thallium manganese trichloride (TlMnCl<sub>3</sub>) (Pnma) was studied in r2SCAN+U, where its conventional cell volume equals 505.6 Å³, its number of atoms in the cell equals 20 and its volume per atom equals 25.28 Å³.
molybdenum sulfoselenide (MoSeS) (P-6m2) was studied in GFN1-xTB (tight binding) (remark: doubtful: it relaxed to a cell whose proportions differ from the given one's by over 8%), where its conventional cell volume (Z = 4) equals 228.8 Å³ and its volume per atom equals 19.07 Å³.
Within DFT (LDA), C15 NaPt<sub>2</sub> is found to have a conventional cell volume (Z = 8) of 405.4 Å³.
Within DFT-PBEsol, CuPt<sub>2</sub>Si (C2/m) is found to have a conventional cell volume of 215.3 Å³ and a number of formula units Z of 4.
TlCdTeBr (P3m1) was studied in r2SCAN+rVV10, where its conventional cell volume equals 142.4 Å³ and its number of atoms in the cell equals 4.
Sr<sub>2</sub>YS<sub>3</sub> (P-3m1) was studied in DFT-PBEsol, where its conventional cell volume (Z = 1) equals 144.0 Å³.
NiAs-type chromium monoantimonide was studied in DFT-r2SCAN, where its conventional cell volume (Z = 2) equals 84.55 Å³.
Cu<sub>2</sub>WCl<sub>6</sub> (R3) was studied in rev-vdW-DF2, where its conventional cell volume (hexagonal axes) equals 586.9 Å³ and its number of atoms in the cell equals 27.
MgCa (Pm-3m) was studied in DFT-r2SCAN, where its conventional cell volume (Z = 1) equals 62.73 Å³.
Within DFT-r2SCAN, HoLuO3 (Pnma) is found to have a conventional cell volume (20 atoms) of 266.4 Å³.
TaV<sub>2</sub>Mo<sub>3</sub> (I4/mmm) was studied in DFT-HSE06, where its conventional cell volume equals 358.2 Å³, its number of formula units Z equals 4 and its volume per atom equals 14.92 Å³.
InFeRh<sub>4</sub>Al<sub>2</sub> (P4/mmm) was studied in DFT-PBEsol (remark: not the ground state), where its conventional cell volume equals 111.5 Å³, its number of formula units Z equals 1 and its volume per atom equals 13.93 Å³.
Within DFT-PBE, CsAgS (Cmcm) is found to have a conventional cell volume of 521.0 Å³ and a number of atoms in the cell of 12.
BaZn<sub>3</sub>Si (P4/nmm) was studied in DFT-HSE06, where its conventional cell volume (Z = 2) equals 216.9 Å³.
W<sub>2</sub>Mn<sub>3</sub>Si (P6<sub>3</sub>/mmc) was studied in DFT-r2SCAN, where its conventional cell volume (12 atoms) equals 152.3 Å³ and its volume per atom equals 12.69 Å³.
Within DFT-r2SCAN, BaNd<sub>2</sub>MnSeS<sub>4</sub> (Pnma) is found to have a conventional cell volume (Z = 4) of 922.0 Å³ and a volume per atom of 25.61 Å³.
Within DFT-PBE, Al<sub>5</sub>InN<sub>6</sub> (P31m) is found to have a conventional cell volume (12 atoms) of 136.9 Å³ and a volume per atom of 11.41 Å³.
Within PET-OMat-S (machine-learned potential), MgAu2SiTe4 (I-4) is found to have a conventional cell volume (16 atoms) of 501.7 Å³.
Ta<sub>2</sub>InC (R3m) was studied in DFT-r2SCAN, where its conventional cell volume (hexagonal axes, Z = 3) equals 185.5 Å³.
Within DFT-r2SCAN, Ta5NbN6 (P-62m) is found to have a conventional cell volume of 127.3 Å³ and a number of formula units Z of 1.
KCrAs2S7 (C2) was studied in DFT-r2SCAN, where its conventional cell volume equals 566.3 Å³, its number of formula units Z equals 2 and its volume per atom equals 25.74 Å³.
Within PET-OMAD-S (machine-learned potential), sodium lanthanum titanate (NaLaTi<sub>2</sub>O<sub>6</sub>) (P4/mmm) is found to have a conventional cell volume (10 atoms) of 116.3 Å³.
Within DFT-r2SCAN, K<sub>2</sub>AmF<sub>7</sub> (C2/c) is found to have a conventional cell volume of 593.2 Å³ and a number of atoms in the cell of 40.
Y<sub>5</sub>AgSe<sub>8</sub> (I-4) was studied in DFT-r2SCAN, where its conventional cell volume (Z = 2) equals 663.5 Å³ and its volume per atom equals 23.70 Å³.
Y<sub>3</sub>Co<sub>7</sub>Ni<sub>2</sub> (R-3m) was studied in DFT-PBEsol, where its conventional cell volume (hexagonal axes, Z = 3) equals 496.9 Å³ and its volume per atom equals 13.80 Å³.
Ba2CoTaO6 (Immm) was studied in r2SCAN+U, where its conventional cell volume equals 264.6 Å³ and its number of formula units Z equals 2.
Within DFT-PBEsol, Pb<sub>2</sub>SnSe<sub>2</sub>Te (Imm2) is found to have a conventional cell volume (Z = 2) of 352.9 Å³ and a volume per atom of 29.41 Å³.
cubic Laves phase SrPd2 (Fd-3m) was studied in AM05, where its conventional cell volume (Z = 8) equals 467.6 Å³.
mercuric molybdate (HgMoO<sub>4</sub>) (P2/c) was studied in r2SCAN+U, where its conventional cell volume equals 156.2 Å³, its number of atoms in the cell equals 12 and its volume per atom equals 13.02 Å³.
Mn2Sc2S5 (P21) was studied in r2SCAN+rVV10, where its conventional cell volume equals 342.2 Å³ and its number of atoms in the cell equals 18.
Within DFT-PBEsol, Sc3Pb (P63/mmc) is found to have a conventional cell volume of 181.9 Å³ and a number of atoms in the cell of 8.
Within DFT-r2SCAN, Sc2GaP3 (P-6m2) is found to have a conventional cell volume of 111.5 Å³, a number of atoms in the cell of 6 and a volume per atom of 18.58 Å³.